Simulation summary

Task: estimate the r²SCAN result for Nb3B2 (P4/mbm).
Answer: 50 K vibrational entropy 2.0 J/(mol K), 100 K vibrational entropy 16.0 J/(mol K), 200 K vibrational entropy 55.5 J/(mol K), 298 K vibrational entropy 90.5 J/(mol K), 600 K vibrational entropy 167.0 J/(mol K) and 1000 K vibrational entropy 228.0 J/(mol K)

Q: What does r2SCAN+U give for Sr2CuFeO6 (Fm-3m)?
A: The energy above the convex hull is 93 meV/atom, the total DOS at the Fermi energy is 0.40 per eV per atom, the unenhanced Sommerfeld coefficient γ is 9.5 mJ/(mol K²) and the D_calc is 5.74 g cm⁻³.